rhombohedral KNpTeSe (No. 160) / r²SCAN+rVV10 / Js 0.35 T
rhombohedral double perovskite Ba2LaIrO6 / r²SCAN / Js 0.15 T / degree of spin polarisation at the Fermi energy -100 %
monoclinic CsTl2MnBr6 (No. 14) / r²SCAN+U+rVV10 / Js 0.14 T
orthorhombic Cs2HgNpCl6 (No. 59) / r²SCAN+rVV10 / Js 0.088 T